DFT results

Nb3Mn [Immm]
functional: DFT (r2SCAN)
single-crystal elastic constant C44: 55.0 GPa
single-crystal elastic constant C55: 29.1 GPa
single-crystal elastic constant C66: 45.5 GPa

BiFe2SnO6 [P1]
functional: r²SCAN+U
single-crystal elastic constant C11: 261 GPa
single-crystal elastic constant C12: 137 GPa
single-crystal elastic constant C13: 102 GPa
single-crystal elastic constant C22: 277 GPa
single-crystal elastic constant C23: 103 GPa
single-crystal elastic constant C33: 179 GPa

C<sub>22</sub>H<sub>34</sub>N<sub>2</sub>Ni<sub>2</sub>O<sub>20</sub> [P-1, No. 2]
functional: r²SCAN+rVV10
single-crystal elastic constant C24: 3.6 GPa
single-crystal elastic constant C25: 3.4 GPa
single-crystal elastic constant C26: 5.0 GPa
single-crystal elastic constant C34: -12.4 GPa
single-crystal elastic constant C35: 14.1 GPa
single-crystal elastic constant C36: -2.6 GPa

Al<sub>6</sub>Pd<sub>5</sub> [Immm, No. 71]
functional: DFT (r2SCAN)
single-crystal elastic constant C44: 83.4 GPa
single-crystal elastic constant C55: 48.2 GPa
single-crystal elastic constant C66: 82.0 GPa